According to r²SCAN+rVV10, RbAlGe3O8 (P42/m) has a cell volume (Z = 4) of 546.5 Å³ and a volume per atom of 10.51 Å³. At the DFT-r2SCAN level, HfAg (No. 129) shows a cell volume (4 atoms) of 77.26 Å³. At the DFT-PBE level, Nb4TaN5 (Amm2) shows a cell volume (20 atoms) of 217.7 Å³. At the GFN1-xTB (tight binding) level, NbW7 (No. 10) shows a cell volume of 134.1 Å³ and a number of atoms in the cell of 8. According to DFT-HSE06, HgPb4S3Se2 (No. 139) has a cell volume of 548.8 Å³ and a number of atoms in the cell of 20. According to DFT-PBEsol, TiTa2V5C4 (P3m1) has a cell volume of 140.5 Å³ and a number of formula units Z of 1. At the r²SCAN+rVV10 level, InZrCl5 (No. 15) shows a cell volume of 782.3 Å³ and a number of formula units Z of 4. At the DFT-PBEsol level, CaB2Te4 (No. 66) shows a cell volume (Z = 4) of 717.6 Å³ and a volume per atom of 25.63 Å³. According to PET-OMAD-S+D3(BJ) (machine-learned potential), tin nitride (No. 220) has a cell volume of 399.7 Å³, a number of atoms in the cell of 28 and a volume per atom of 14.27 Å³. At the BEEF-vdW level, CaMn2O4 marokite shows a cell volume (Z = 4) of 322.0 Å³. At the DFT-r2SCAN level, In8P3As5 (No. 38) shows a cell volume of 877.5 Å³ and a number of formula units Z of 2. At the DFT (LDA) level, pyrite-type PtP2 (Pa-3) shows a cell volume (Z = 4) of 182.1 Å³ and a volume per atom of 15.17 Å³. At the DFT (LDA) level, SnSi2 (No. 156) shows a cell volume of 283.6 Å³ and a number of atoms in the cell of 12. According to GFN1-xTB (tight binding), tungsten sulfoselenide (No. 164) (remark: doubtful: it relaxed to a cell whose proportions differ from the given one's by over 8%) has a cell volume (Z = 4) of 214.3 Å³. According to DFT (LDA), WAsI (No. 187) has a cell volume of 121.7 Å³, a number of formula units Z of 2 and a volume per atom of 20.29 Å³. According to rigid-ion Morse (force field), SnGeSi4O12 (No. 5) has a cell volume (Z = 2) of 509.3 Å³ and a volume per atom of 14.15 Å³. According to TPSS, HfIn3N4 (Pm-3m) has a cell volume (Z = 1) of 103.4 Å³ and a volume per atom of 12.92 Å³. According to DFT-r2SCAN, Li4TmY3Se8 (No. 166) has a cell volume (hexagonal axes, Z = 3) of 1104 Å³ and a volume per atom of 23.01 Å³. According to DFT-r2SCAN, Ba2Nb5O9 (No. 123) has a cell volume (16 atoms) of 213.9 Å³. According to PET-OMat-S (machine-learned potential), MoCo2Ni (Pmm2) has a cell volume (Z = 1) of 47.61 Å³. At the HISS level, Al2TaC2 (No. 71) shows a cell volume (10 atoms) of 117.0 Å³. At the DFT-r2SCAN level, CsNbF3 (No. 221) shows a cell volume (5 atoms) of 87.90 Å³. According to DFT-PBEsol, zinc arsenide (No. 224) has a cell volume of 198.7 Å³ and a number of atoms in the cell of 10. At the DFT-HSE06 level, Sr5Nb4O15 (No. 164) shows a cell volume (24 atoms) of 318.5 Å³.